Computed values

| formula | symmetry | functional | result |
|---|---|---|---|
| theta-aluminum oxide | - | r2SCAN meta-GGA | unit cell volume 187.0 Å³; number of atoms in the cell 20 |
| O'3-sodium nickel oxide | - | r2SCAN meta-GGA | unit cell volume (Z = 2) 78.16 Å³ |
| W4Ti | C2/m, monoclinic | DFT (PBE) | unit cell volume 160.8 Å³; number of atoms in the cell 10; volume per atom 16.08 Å³ |
| Sn3Pd | Cmcm, orthorhombic | r2SCAN meta-GGA | unit cell volume 373.3 Å³; number of atoms in the cell 16 |
| CrRb3Cl6 | I4/mmm, tetragonal | LDA+U | unit cell volume 614.5 Å³; number of formula units Z 2; volume per atom 30.73 Å³ |
| Ba3Cu2Ga2 | C2/m | r2SCAN meta-GGA | unit cell volume 429.1 Å³; number of formula units Z 2; volume per atom 30.65 Å³ |
| Sn2AuPdLa | P4/nmm, tetragonal | DFT (PBEsol) | unit cell volume (Z = 2) 228.2 Å³ |
| SmSbTe | P4/nmm, tetragonal | r2SCAN+rVV10 | unit cell volume 173.0 Å³; number of atoms in the cell 6; volume per atom 28.84 Å³ |
| face-centered cubic palladium | - | EAM (force field) | unit cell volume 58.88 Å³; number of atoms in the cell 4 |
| rock-salt cesium iodide | - | r2SCAN meta-GGA | unit cell volume 474.3 Å³; number of atoms in the cell 8; volume per atom 59.28 Å³ |
| BSe | P63mc | r2SCAN+rVV10 | unit cell volume 58.75 Å³; number of atoms in the cell 4 |
| GeNb2GaSb2 | P-4m2, tetragonal | r2SCAN meta-GGA | unit cell volume (Z = 1) 114.8 Å³; volume per atom 19.13 Å³ |
| ZnMgLiPS | P3m1, trigonal | DFT (PBEsol) | unit cell volume (Z = 1) 82.20 Å³; volume per atom 16.44 Å³ |
| klockmannite copper(II) selenide | P63/mmc, hexagonal | PET-OMat (a learned potential that was trained on PBE), at its own relaxed structure and not DFT's | unit cell volume (12 atoms) 244.8 Å³ |
| Na6OTe2 | Fm-3m, cubic | N12 | unit cell volume 888.1 Å³; number of formula units Z 4 |
| RuRh2Pt | P4/mmm | r2SCAN meta-GGA | unit cell volume 56.16 Å³; number of formula units Z 1 |
| Sn2NaAs2 | R-3m, rhombohedral | r2SCAN meta-GGA | unit cell volume (hexagonal axes, 15 atoms) 388.1 Å³; volume per atom 25.87 Å³ |
| BeMgTe2 | Pmn21, orthorhombic | r2SCAN+rVV10 | unit cell volume 1941 Å³; number of formula units Z 20 |
| Al2N10 | R-3m, rhombohedral | r2SCAN meta-GGA | unit cell volume (hexagonal axes) 1224 Å³; number of atoms in the cell 36 |
| Ti5Ta | P-62m | HISS | unit cell volume 104.0 Å³; number of formula units Z 1 |
| Nb4SnC2Te | P-6m2 | r2SCAN meta-GGA | unit cell volume 129.7 Å³; number of formula units Z 1 |
| NiSnCl6 | R-3 | r2SCAN meta-GGA | unit cell volume (hexagonal axes, 24 atoms) 536.5 Å³ |
| InAg2As | Pmm2, orthorhombic | r2SCAN+rVV10 | unit cell volume 1799 Å³; number of atoms in the cell 80 |
| NaBiTi2O6 | P4/mmm | SevenNet-l3i5 (machine-learned potential) | unit cell volume 118.6 Å³; number of atoms in the cell 10 |